Computed values

compound	space group	theory	result
tetragonal Mg2CdO3	I-4m2	PBE	cell volume 164.0 Å³; number of atoms in the cell 12
tetragonal ordered Cd0.8Hg0.2Te	I-4	MACE-MPA-0 (machine-learned potential)	cell volume (20 atoms) 737.0 Å³